First-principles data

When Na2LaBiSe2S2 (P2/m, monoclinic) is calculated with SOGGA (remark: doubtful), the mean electron effective mass is 0.37 m_e. When LaOSe (Cmce, orthorhombic) is calculated with HSE06, the electronic permittivity is 6.16, the refractive index is 2.48, the birefringence is 0.470, the reflectance below the gap is 0.181 and the electronic polarisability is 9.51 Å³ per formula unit. When Ba2Al (P-62m) is calculated with PBEsol, the density of states within about 0.2 eV of the Fermi level is 1.173 states/eV per atom. We ran HSE06 on PtHfO4 (Cmmm) and found that its calculated least direct gap is 2.22 eV and its calculated band gap with spin-orbit coupling is 2.29 eV. We ran LDA on Rb2CdO2 (Ibam) and found that its lowest optical phonon at the zone centre (negative if imaginary) is -39.57 cm⁻¹. We ran r²SCAN on VCu2Au3 (P4/mmm, tetragonal) and found that its quadrupole coupling size (Cu) is 3.36 MHz and its highest NQR line (Cu) is 1.68 MHz. When Rb2MoO2F4 (Cmc2_1, orthorhombic) is calculated with r²SCAN, the formation energy is -2.79 eV/atom. When Bi-site Sn in BiInS3 (P2_1/m, monoclinic) is calculated with r2SCAN+rVV10 with HSE06 band edges (remark: further charges may be stable), the transition level above valence band (+1/-1) is 1.14 eV and the transition level below conduction band (+1/-1) is 0.82 eV. When NbCo4Ga3 (R-3m) is calculated with r²SCAN, the mean interband ε2 from 800 to 2500 nm is 23. We ran r²SCAN on NbSn2 (Fddd, orthorhombic) and found that its wavelength (dip in reflectance) is 500 nm and its reflectance (dip in reflectance) is 48 %. We ran HSE06 on O-site F in HgCd2O3 (R-3m, rhombohedral) (Wyck. 3b, frac. coords. 0 0 0.5) (remark: further charges may be stable) and found that its transition level above valence band (+1/0) is 1.30 eV and its transition level below conduction band (+1/0) is 0.02 eV. When AuSiF6 (P-1) is calculated with r²SCAN, the elastic constant (C11) is 83.8 GPa, the elastic constant (C12) is 8.4 GPa, the elastic constant (C13) is 32.5 GPa, the elastic constant (C22) is 35.0 GPa, the elastic constant (C23) is 19.7 GPa and the elastic constant (C33) is 63.7 GPa. We ran r²SCAN on Cu2ZnIn2S5 (Cm) and found that its electron Frohlich coupling is 0.225, its electron polaron binding is 7.9 meV, its electron polaron mass is 0.11 m_e, its hole Frohlich coupling is 0.716, its hole polaron binding is 25 meV and its hole polaron mass is 0.93 m_e. When RbLiZn2O3 (P4_2/mnm, tetragonal) is calculated with the study of doping limits (r2SCAN, against HSE06's band edges), the p-type doping limit above the valence-band top is 0.77 eV. When Nb6Cr (C2/m, monoclinic) (under uniaxial strain of +1% in the [100] direction, other dimensions fixed) is calculated with r²SCAN, the mean distance to the nearest neighbour is 2.739 Å, the shortest distance from Nb to its first shell of neighbours is 2.703 Å and the longest distance from Nb to its first shell of neighbours is 3.386 Å. We ran r²SCAN on Co2Rh4GaAl (P4/mmm) and found that its resistivity times mean free path along worst axis is 25.9 ×10⁻¹⁶ Ω m² and its spin polarisation of current is 91 %. When La4GaSnO (Cmcm, orthorhombic) is calculated with r²SCAN, the states at the Fermi level is 0.72 per eV per atom. We ran HISS+SOC on Ba2ZnO2Cl2 (C2/m, monoclinic) and found that its bulk modulus is 40 GPa. When SrBiO3 (R3) is calculated with HSE06, the calculated least direct gap is 2.98 eV. We ran r2SCAN+D3(BJ)-ATM on SrLaAsS (R3m, rhombohedral) (remark: without LO-TO splitting) and found that its highest zone-center phonon frequency is 213 cm-1. We ran r²SCAN on La4Y3In4 (Immm, orthorhombic) and found that its absorption of a small sphere in water (400 to 700 nm) is 20 μm²/μm³ and its absorption of a small sphere in water (700 to 1350 nm) is 5.1 μm²/μm³. We ran r2SCAN+rVV10 on LaBiSe3 (P2_1/m, monoclinic) and found that its highest phonon frequency is 222 cm-1, its highest longitudinal phonon frequency at gamma is 222 cm-1, its mean phonon frequency is 110 cm-1, its Debye temperature of the mean phonon frequency is 211 K, its widest phonon gap is 0 cm-1 and its zero point energy is 20.5 meV/atom. We ran TASK on ordered PbSe0.6Te0.4 (Immm, orthorhombic) (1 GPa) and found that its calculated smallest direct gap is 1.308 eV. When a Na vacancy in NaPrO2 (I4_1/amd, tetragonal) is calculated with r2SCAN with HSE06 band edges (remark: further charges may be stable; 4f levels left out), the transition level above valence band (0/-1) is 0.69 eV and the transition level below conduction band (0/-1) is 4.05 eV.